DFT results

We ran DFT (r2SCAN) on Na$_{2}$CdZrS$_{4}$ [P2/m, #10] and found that its distance to the next valence band is 0.54 eV.

We ran DFT (r2SCAN) on La$_{2}$OSeF$_{2}$ [P6$_{3}$/m, #176] and found that its distance to the next valence band is 0.00 eV.

When Sr$_{2}$YBiO$_{6}$ [R-3, #148] is calculated with DFT (r2SCAN), the distance to the next valence band is 0.04 eV.

When SrCa$_{8}$As$_{6}$ [R-3, #148] is calculated with r2SCAN+rVV10, the distance to the next valence band is 0.33 eV.

We ran r2SCAN+rVV10 on C$_{9}$H$_{6}$N$_{2}$O [P-1, #2] and found that its distance to the next valence band is 0.00 eV.

When PbAc$_{2}$I$_{2}$ [R-3m, #166] is calculated with r2SCAN+rVV10, the distance to the next valence band is 0.00 eV.

When cesium hexachloroantimonate [C2/c, #15] is calculated with r2SCAN+rVV10, the distance to the next valence band is 0.00 eV.

We ran DFT (r2SCAN) on Na4OIBr [I4mm, #107] and found that its distance to the next valence band is 0.00 eV.

We ran r2SCAN+rVV10 on NaGa$_{4}$I$_{5}$ [I4/m, #87] and found that its distance to the next valence band is 0.31 eV.

We ran DFT (r2SCAN) on BaCa$_{2}$MoO$_{6}$ [R-3, #148] and found that its distance to the next valence band is 0.03 eV.

We ran DFT (r2SCAN) on Na$_{3}$HoTm$_{2}$S$_{6}$ [C2/m, #12] and found that its distance to the next valence band is 0.00 eV.

We ran r2SCAN+rVV10 on CaHCl$_{2}$ [C2/m, #12] and found that its distance to the next valence band is 0.01 eV.

We ran DFT (r2SCAN) on GaAs$_{3}$O$_{9}$ [Cc, #9] and found that its distance to the next valence band is 0.05 eV.

When ordered NaI$_{0.8}$Br$_{0.2}$ [I4/mmm, #139] is calculated with r2SCAN+rVV10, the distance to the next valence band is 0.00 eV.

We ran r2SCAN+rVV10 on Au$_{2}$InAsSe$_{4}$ [P1, #1] and found that its distance to the next valence band is 0.47 eV.

When C$_{15}$H$_{18}$ClNO$_{4}$S [P2$_{1}$, #4] is calculated with r2SCAN+rVV10, the distance to the next valence band is 0.00 eV.

We ran DFT (r2SCAN) on Sr4Nb2O9 [C2/c] and found that its distance to the next valence band is 0.00 eV.

When PdRb2I2Br4 [I4/mmm, #139] is calculated with r2SCAN+rVV10, the distance to the next valence band is 0.00 eV.

When olivine-type lithium lutetium silicate is calculated with DFT (r2SCAN), the distance to the next valence band is 0.00 eV.

We ran DFT (r2SCAN) on CaMgZnF$_{6}$ [P-31c, #163] and found that its distance to the next valence band is 0.00 eV.

When C$_{14}$H$_{9}$ClF$_{2}$O$_{2}$S [P-1, #2] is calculated with r2SCAN+rVV10, the distance to the next valence band is 0.07 eV.

When ordered BaSe$_{1.5}$S$_{0.5}$ [P1, #1] is calculated with r2SCAN+rVV10, the distance to the next valence band is 0.24 eV.

We ran DFT (r2SCAN) on DyBi$_{2}$O$_{4}$Cl [P4/mmm, #123] and found that its distance to the next valence band is 0.61 eV.

When Cs$_{3}$Tl$_{3}$PbBr$_{8}$ [R-3m, #166] is calculated with r2SCAN+rVV10, the distance to the next valence band is 0.01 eV.

We ran r2SCAN+rVV10 on Ca$_{6}$AsP$_{2}$I$_{3}$ [C2/m, #12] and found that its distance to the next valence band is 0.00 eV.

We ran DFT (r2SCAN) on CeZrN$_{2}$Te [P2$_{1}$/m, #11] and found that its distance to the next valence band is 0.55 eV.

When Ag$_{3}$SbTe$_{3}$ [R-3, #148] is calculated with r2SCAN+rVV10, the distance to the next valence band is 0.21 eV.

We ran DFT (r2SCAN) on Ag$_{6}$Mo$_{2}$O$_{7}$ClF$_{3}$ [P3m1, #156] and found that its distance to the next valence band is 0.18 eV.

We ran r2SCAN+rVV10 on C4H5N2O3P [P21/c] and found that its distance to the next valence band is 0.00 eV.

We ran DFT (r2SCAN) on Tl2CaSnO6 [R3] and found that its distance to the next valence band is 0.00 eV.

When Li$_{4}$Sr$_{3}$P$_{4}$ [Immm, #71] is calculated with DFT (r2SCAN), the distance to the next valence band is 0.14 eV.

When Cu$_{2}$CrSe$_{4}$ [P-42m, #111] is calculated with r2SCAN+rVV10, the distance to the next valence band is 0.07 eV.